Simulation summary

DFT (LDA) run on trigonal SrGe2 [No. 164] finished: unit-cell volume (3 atoms) = 71.87 Å³
DFT-r2SCAN run on orthorhombic VOBr [No. 59] finished: unit-cell volume (Z = 2) = 111.9 Å³
PET-MAD-S 1.6 (machine-learned potential) run on orthorhombic HgB2CSi [No. 31] finished: conventional cell volume (Z = 2) = 136.8 Å³
DFT-HSE06 run on Ca2Rh3As [R-3m] finished: unit-cell volume (hexagonal axes, 18 atoms) = 313.5 Å³
PBE+D3(BJ) run on rhombohedral Sb2S3 [No. 166] finished: cell volume (hexagonal axes, 15 atoms) = 355.0 Å³
PET-OMat-S (machine-learned potential) run on anatase HfO2 finished: unit cell volume = 169.7 Å³, number of formula units Z = 4
PBEsol+D3 run on rhombohedral BaCaSe2 [No. 166] finished: cell volume V (hexagonal axes) = 354.3 Å³, number of formula units Z = 3
rigid-ion Morse (force field) run on orthorhombic GeSiO4 [No. 65] finished: unit cell volume = 106.4 Å³, number of formula units Z = 2
rev-vdW-DF2 run on trigonal Sb6Te13 [No. 164] finished: cell volume V = 625.9 Å³, number of formula units Z = 1
r2SCAN+rVV10 run on tetragonal Sr3CoFe2O6 [No. 123] finished: volume of the conventional unit cell = 159.5 Å³, number of formula units Z = 1
EAM (force field) run on tetragonal Fe2Co3Ni3 [No. 99] finished: unit cell volume = 89.40 Å³, number of atoms in the cell = 8
DFT-r2SCAN run on Na4Cd3V3O12Cl [P-43n] finished: volume of the conventional unit cell = 858.8 Å³, number of formula units Z = 2
DFT-r2SCAN run on tetragonal LiMgPO4 [No. 82] finished: conventional cell volume (Z = 2) = 167.7 Å³
DFT-r2SCAN run on L12-ordered CoPt3 finished: volume of the conventional unit cell (Z = 1) = 58.00 Å³, volume per atom = 14.50 Å³
SevenNet-l3i5+D3(BJ) (machine-learned potential) run on hexagonal InAlN2 [No. 187] finished: unit cell volume = 50.32 Å³, number of formula units Z = 1
SevenNet-0 (machine-learned potential) run on orthorhombic AlCu [No. 65] finished: unit cell volume = 185.4 Å³, number of formula units Z = 6
HISS run on monoclinic CaCdAs [No. 12] finished: unit cell volume (12 atoms) = 310.7 Å³
HISS run on monoclinic Zr2Fe2Ga [No. 12] finished: cell volume (10 atoms) = 157.3 Å³
DFT-PBEsol run on monoclinic HfZrTi2Si4Ge4 [No. 3] finished: unit cell volume = 188.9 Å³, number of formula units Z = 1, volume per atom = 15.74 Å³
PET-OMat-S (machine-learned potential) run on orthorhombic CaRu2SiP [No. 42] finished: conventional cell volume (Z = 4) = 331.1 Å³
r2SCAN+U run on rhombohedral Ni3MnO6 [No. 146] finished: unit cell volume (hexagonal axes) = 278.4 Å³, number of formula units Z = 3
MACE-MPA-0+D3(BJ) (machine-learned potential) run on tetragonal MgCu2F12 [No. 115] (remark: doubtful: it relaxed to a cell whose proportions differ from the given one's by over 8%) finished: unit cell volume (Z = 1) = 219.6 Å³
rev-vdW-DF2 run on tetragonal ordered Zn0.5Cd0.5Se [No. 99] finished: conventional cell volume (4 atoms) = 101.9 Å³
DFT-r2SCAN run on Sc2Ir2O7 [Fd-3m] finished: unit-cell volume (Z = 8) = 957.4 Å³
MACE-MPA-0 (machine-learned potential) run on Pb3Si3C8 [R3m] (remark: doubtful: it relaxed to a cell whose proportions differ from the given one's by over 8%) finished: volume of the unit cell (hexagonal axes) = 547.1 Å³, number of formula units Z = 3, volume per atom = 13.03 Å³
DFT-r2SCAN run on Th5Pb4 [P63/mcm] finished: volume of the unit cell = 556.2 Å³, number of formula units Z = 2
DFT-PBE run on hexagonal InCuSn2 [No. 187] finished: volume of the unit cell = 195.2 Å³, number of atoms in the cell = 8
DFT-PBEsol run on tetragonal Zr3Pd5 [No. 123] finished: unit cell volume (Z = 1) = 137.0 Å³, volume per atom = 17.12 Å³
DFT-r2SCAN run on tetragonal NiPd2Au [No. 123] finished: cell volume = 58.76 Å³, number of formula units Z = 1
DFT-r2SCAN run on monoclinic La3Mg2TaO9 [No. 14] finished: conventional cell volume (60 atoms) = 761.4 Å³
DFT-r2SCAN run on monoclinic SrSn2Se5 [No. 15] finished: cell volume (160 atoms) = 4574 Å³
PET-MAD-S 1.6 (machine-learned potential) run on orthorhombic HfW2N2 [No. 71] finished: cell volume V (10 atoms) = 120.0 Å³